Simulation summary

r2SCAN+rVV10, for the best-conducting or the mean polarisation predicts that Sc2BiAs (P63/mmc) (remark: above a zero of ε1 at 0.55 eV that is too damped to count) has a lowest plasmon energy for the electric field along the most conductive direction or averaged over directions of 16.32 eV.
RPBE predicts that Hf₂SnC MAX phase has a C33 of 226 GPa, a C44 of 88.8 GPa and a C66 of 86.7 GPa.
r2SCAN meta-GGA gives oxygen in an interstitial site at the interface of a CoSi₂(001) film on Si(001), the interface having half a plane of Co atoms (1.69×10¹⁴ atoms/cm²) (remark: an idealized interface; this method failed its lab check) an n-SBH shift relative to the undoped interface of 0.00 eV.
r2SCAN+U predicts that Na₃Tl₃CoF₈ (R-3m, no. 166) has a magnetic moment of 0.20 μ_B/atom.
r2SCAN+rVV10 gives the Nb₂B₃(010)/Lu₂Ti₂O₇(100) interface a smallest cross-interface atomic separation of 2.08 Å and a potential step due to the interface dipole of -0.84 eV.
r2SCAN+rVV10 gives the SrS(100)/Ag₃AsS₃(11-20) interface an ideal work of separation of 0.632 J m-2, a smallest cross-interface atomic separation of 2.35 Å and a potential step due to the interface dipole of -1.70 eV.
r2SCAN+rVV10 gives Ge₃₁Se₃₄Si₃₅ glass (remark: a learned potential made the glass; this method failed its lab check; its conductivities tend to be low) an Allen-Feldman thermal conductivity at 100 K of 0.201 W m-1 K-1, an Allen-Feldman thermal conductivity at 150 K of 0.223 W m-1 K-1, an Allen-Feldman thermal conductivity at 200 K of 0.234 W m-1 K-1, an Allen-Feldman thermal conductivity at 250 K of 0.239 W m-1 K-1, an Allen-Feldman thermal conductivity at 400 K of 0.246 W m-1 K-1 and an Allen-Feldman thermal conductivity at 500 K of 0.248 W m-1 K-1.
r2SCAN+rVV10 predicts that NaTl₂AgI₄ (P2/m, no. 10) has a DOS effective mass md* of the conduction band of 0.72 m_e, an effective density of states in the conduction band at room temperature of 1.5e+19 per cm³, a CB1–CB2 separation of 0.19 eV, an effective hole mass of 0.83 m_e, a hole DOS effective mass of 2.5 m_e and an effective density of states for holes at room temperature of 9.7e+19 per cm³.
r2SCAN meta-GGA predicts that neutral V_Ti in Ti₆Al₂N (Fm-3m, no. 225) (36-atom host supercell) has an average outward displacement of the defect's nearest neighbors of 0.151 Å and a largest atomic shift in the host crystal of 0.151 Å.
r2SCAN+rVV10 with HSE06 band edges gives Pnnm Pd2B(010) on P63mc BeO(11-20) (remark: this method failed a lab check: a barrier's change between two metals on one substrate) an n-type Schottky barrier height of 5.16 eV and a p-type Schottky barrier height of 4.43 eV.
r2SCAN meta-GGA predicts that Au₄Cd₁₀As (R3m, no. 160) has a heat of formation of -0.09 eV per atom.
DFT (PBEsol) predicts that the (11-20) face of RbGdO₂ (R-3m, no. 166) (t_film = 3.5 Å) has a magnetic moment of 1.75 μ_B/atom.
r2SCAN meta-GGA predicts that Sc6Ni5Pd (Cmmm) has an elastic modulus c44 of 49.2 GPa, an elastic modulus c55 of 49.4 GPa and an elastic modulus c66 of 45.4 GPa.
r2SCAN meta-GGA predicts that SrCuGaSi₂ (I-4m2, no. 119) has an atomic volume of 18.4 Å³/atom.
r2SCAN+rVV10 predicts that the CaPtO₃(010)/LaScO₃(111) interface has a smallest cross-interface atomic separation of 2.18 Å and a potential step due to the interface dipole of -1.58 eV.
r2SCAN+rVV10 with HSE06 band edges predicts that AlN(10-10) with a PtSi(100) overlayer (remark: this method failed a lab check: a barrier's change between two metals on one substrate) has an n-type Schottky barrier height of 3.03 eV and a p-type Schottky barrier height of 2.61 eV.
r2SCAN with spin–orbit coupling predicts that holes in CuAlCl4 (P-42c) (remark: The holes are so heavy that they may hop rather than move in bands, which the calculation assumes) has a thermopower at room temperature for a doping level of 1e+18 cm⁻³ of 711 μV K⁻¹, a thermopower at room temperature for a doping level of 1e+19 cm⁻³ of 513 μV K⁻¹, a thermopower at room temperature for a doping level of 1e+20 cm⁻³ of 317 μV K⁻¹ and a thermopower at room temperature for a doping level of 1e+21 cm⁻³ of 140 μV K⁻¹.
CAM-B3LYP predicts that ordered HfS₁.₅Se₀.₅ (Pm, no. 6) ((100)-plane biaxial strain: -2.25%) has a theoretical smallest direct gap of 4.004 eV.
PET-OMat-S (machine-learned potential) predicts that Ti₂Pt₂In (P4/mbm, no. 127) (remark: without LO-TO splitting) has a highest Γ-point phonon frequency of 270 1/cm.
r2SCAN+D3(BJ) predicts that La_Sr in åkermanite-type Sr₂CuSi₂O₇ (1 of 8 replaced) has a theoretical largest eigenvalue gap in the neighborhood of the Fermi level of 2.068 eV and a theoretical HOMO-LUMO gap of 0.000 eV.
HSE06 hybrid DFT predicts that CsAlSe₃ (Cc, no. 9) has a lattice parameter a of 8.359 Å, a b-axis lattice constant of 13.34 Å, a length of lattice vector c of 6.808 Å, a D_calc of 3.775 g/cc, a mean nearest-neighbour distance of 2.641 Å and an angle β between the conventional lattice vectors a and c of 113.1 °.
r2SCAN+U predicts that MnRh2IrO8 (Cmmm) has an unscreened Drude plasma frequency ħω_p of 1.96 eV, a minimum Drude plasma frequency over polarization directions of 1.83 eV, a lowest volume plasmon energy Ep of 9.58 eV, a solar absorptance of an opaque sample of 65 %, a VLT (10 nm film) of 54 % and a hyperbolic bandwidth of 0.00 eV.
r2SCAN with HSE06 band edges predicts that C_O in double perovskite Ca₃WO₆ (4e Wyckoff site, (x, y, z) = (0.26, 0.73, 0.43)) has a charge-state transition level (2-/+) referenced to the VBM of 3.14 eV and a charge-state transition level (2-/+) under the CBM of 1.54 eV.
r2SCAN+D3(BJ) predicts that HgCl (I4/mmm) has a harmonic average of the effective mass of holes over crystal directions of 1.228 m_e.